formula	space group	system	theory	average lattice thermal conductivity at 300 K (BTE, r2SCAN) with the atomic mass of one element changed [W m-1 K-1]	phonon thermal conductivity κ_ph in the highest-κ direction at 300 K, from the Boltzmann equation with r2SCAN and a modified mass for one element [W m-1 K-1]	lattice thermal conductivity along the least conductive direction at 300 K (BTE, r2SCAN, one element's atomic mass modified) [W m-1 K-1]	ratio of maximum to minimum directional lattice thermal conductivity at 300 K from the Boltzmann transport equation with r2SCAN and an altered atomic mass for one element	orientationally averaged lattice thermal conductivity κ_l at 300 K with monoisotopic elements and mass substitution on one species (Peierls–Boltzmann equation, r2SCAN) [W m-1 K-1]	r²SCAN BTE mode-averaged phonon linewidth normalized by frequency at 300 K with mass substitution on one element [%]
wurtzite germanium carbide	-	temperature: 300, mass of: Ge, mass: 28.1	Boltzmann equation in r2SCAN, with Ge's mass set to 28.1	328.12	340.12	304.11	1.12	421.65	0.15
CdSiSb2	I-42d	temperature: 300, mass of: Cd, mass: 65.4	Boltzmann equation in r2SCAN+rVV10, with Cd's mass set to 65.4	8.05	8.32	7.53	1.10	8.16	0.85
MgSnAsP	I212121	temperature: 300, mass of: As, mass: 31.0	Boltzmann equation in r2SCAN, with As's mass set to 31	16.42	17.76	15.34	1.16	17.28	0.82
MgZn2Te3	Cc	temperature: 300, mass of: Mg, mass: 65.4	Boltzmann equation in r2SCAN+rVV10, with Mg's mass set to 65.4	10.52	11.23	10.10	1.11	10.79	1.09
Ga2GeTe	I-42d, #122	temperature: 300, mass of: Te, mass: 72.6	Boltzmann equation in r2SCAN+rVV10, with Te's mass set to 72.6	11.23	11.57	10.54	1.10	11.51	0.89